Computed values

According to vdW-DF-cx, W3Mn [Cmmm, orthorhombic] has a unit cell volume of 118.0 Å³ and a number of formula units Z of 2. According to DFT-HSE06, Cs2CeI3Br3 [P1, triclinic] (remark: doubtful: this method may have relaxed the cell to another structure than the given one) has a volume of the unit cell of 414.0 Å³, a number of formula units Z of 1 and a volume per atom of 46.00 Å³.